First-principles data

At the GFN1-xTB (tight binding) level, ordered Ga0.5Al0.5P [R3m, No. 160] shows a unit cell volume (hexagonal axes, 12 atoms) of 262.9 Å³. According to r2SCAN+rVV10, SrTe2F10 [C2/c, No. 15] has a unit cell volume of 716.6 Å³ and a number of formula units Z of 4. According to PET-MAD-S 1.6 (machine-learned potential), cubic BaTiO3 has a unit cell volume of 63.69 Å³, a number of atoms in the cell of 5 and a volume per atom of 12.74 Å³. At the r2SCAN level, Sm2Mn2O7 [Fd-3m, No. 227] shows a conventional cell volume (88 atoms) of 1016 Å³. At the r2SCAN+rVV10 level, LiLa6Cu5Bi8 [I-4, No. 82] shows a cell volume V of 1015 Å³ and a number of atoms in the cell of 40. According to r2SCAN, Cu2VO5 [Cmcm] has a cell volume of 378.6 Å³ and a number of atoms in the cell of 32. According to r2SCAN+rVV10, FeBi [C2/m, No. 12] has a unit cell volume of 2231 Å³ and a number of atoms in the cell of 96. At the AM05 level, perovskite KCoF3 shows a unit cell volume of 66.20 Å³, a number of atoms in the cell of 5 and a volume per atom of 13.24 Å³.